{"compound": "monoclinic HfO₂", "space_group": "P2₁/c, No. 14", "system": "defect pair of Hf-site W and an O self-interstitial", "method": "DFT-HSE06", "remark": "W_Hf–O_i(+2) is lower with its parts further apart", "total magnetic moment in charge state +2 [μB]": 0}